crystal, space group, functional, remark, result
CdCl2-type CoCl₂, -, GGA-PBE, -, unit cell volume (hexagonal axes) 218.5 Å³; number of atoms in the cell 9
trigonal ZnCdO₂, "P3m1, trigonal", GGA-PBEsol, -, unit-cell volume 111.4 Å³; number of formula units Z 2
orthorhombic SiC, "Pmma, orthorhombic", PET-OMAD-S (machine-learned potential), doubtful: it relaxed to a cell whose proportions differ from the given one's by over 8%, volume of the conventional unit cell 42.23 Å³; number of atoms in the cell 4
BaBe3O4, P-62c, r²SCAN, -, cell volume V (Z = 2) 173.1 Å³
rhombohedral TaYN₂, "R3̄m, rhombohedral", HSE, -, conventional cell volume (hexagonal axes) 144.1 Å³; number of formula units Z 3; volume per atom 12.01 Å³
monoclinic AlMn₆Ge, "C2/m, monoclinic", r²SCAN, -, cell volume V 225.3 Å³; number of formula units Z 2
WFeP, Pnma, GGA-PBE, -, conventional cell volume 145.8 Å³; number of formula units Z 4
Sc2Se3, Pnma, SevenNet-l3i5 (machine-learned potential), -, volume of the unit cell 434.8 Å³; number of formula units Z 4; volume per atom 21.74 Å³
rhombohedral CuRh₂Mg₄, "R3̄m, rhombohedral", r²SCAN, -, cell volume (hexagonal axes) 349.4 Å³; number of atoms in the cell 21; volume per atom 16.64 Å³
monoclinic VTi₂GaO₈, "Pc, monoclinic", r2SCAN+rVV10, -, unit cell volume (Z = 4) 475.2 Å³
orthorhombic AlCo₈NbTi₂, "Fmmm, orthorhombic", r²SCAN, -, cell volume 1120 Å³; number of atoms in the cell 96
tetragonal CuSO₄, "I4̄, tetragonal", HSE, -, cell volume V (12 atoms) 162.5 Å³
rhombohedral Fe₅SnP₆O₂₄, "R3, rhombohedral", r2SCAN+U, -, "volume of the unit cell (hexagonal axes, 108 atoms) 1317 Å³; volume per atom 12.19 Å³"
trigonal Mo₄S₇Se, "P3m1, trigonal", MACE-MPA-0+D3(BJ) (machine-learned potential), -, volume of the unit cell (12 atoms) 216.4 Å³
tetragonal Ag₅Hf₂, "I4/mmm, tetragonal", MS-B86bl, -, volume of the conventional unit cell (14 atoms) 260.3 Å³
monoclinic Cu₂K₆IBr₃, "C2, monoclinic", PET-MAD-S 1.6 (machine-learned potential), -, unit cell volume (24 atoms) 917.9 Å³; volume per atom 38.24 Å³
triclinic LiGeSeS, "P1̄, triclinic", HSE, -, volume of the unit cell 551.5 Å³; number of formula units Z 6; volume per atom 22.98 Å³
Mg8Sn2Se5STe4, Pm, r²SCAN, -, unit cell volume 475.7 Å³; number of formula units Z 1
tetragonal AlTi₃GeSi₄, "I4₁/amd, tetragonal", r²SCAN, -, conventional cell volume 1058 Å³; number of atoms in the cell 72; volume per atom 14.69 Å³
rocksalt BaO, -, optB86b-vdW, -, volume of the unit cell (Z = 4) 168.2 Å³
cubic AgAuZr₆, "Pm3̄, cubic", MACE-MPA-0 (machine-learned potential), -, cell volume V 166.3 Å³; number of formula units Z 1
rhombohedral Al₂RhLi, "R3̄m, rhombohedral", r²SCAN, -, "unit cell volume (hexagonal axes, Z = 6) 326.6 Å³; volume per atom 13.61 Å³"
AlVO4, Pnc2, r²SCAN, -, unit-cell volume 110.4 Å³; number of atoms in the cell 12; volume per atom 9.200 Å³
monoclinic EuI₂·2H₂O, "C2/c, monoclinic", r²SCAN, -, unit cell volume (36 atoms) 640.8 Å³